Simulation summary

We ran r2SCAN meta-GGA on Mn3FeIr4 in Pmmm, no. 47 and found that its ε2 at 3 eV excluding the intraband (Drude) term is 28 and its ε2 at 5 eV excluding the intraband (Drude) term is 7.7. We ran r2SCAN+rVV10 on Cd3SiO5 in P4/nmm, no. 129 and found that its effective mass of electrons is 0.29 m_0. We ran r2SCAN meta-GGA on Yb3Pd4Ge4 in Immm, no. 71 and found that its zz component of the Pd electric-field-gradient tensor in its principal axis system is -3.88 ×10²¹ V/m², its Pd-site field-gradient asymmetry parameter is 0.48, its magnitude of the Pd quadrupole coupling constant is 61.9 MHz and its Pd NQR frequency ν_NQR (highest line) is 17.8 MHz. When Tl2AgPbBr5 in Cmc21 is calculated with r2SCAN+rVV10, the mean Bader charge on thallium atoms is 0.70 e, the mean Bader charge on silver atoms is 0.47 e, the mean Bader charge on lead atoms is 1.19 e and the mean Bader charge on bromine atoms is -0.61 e.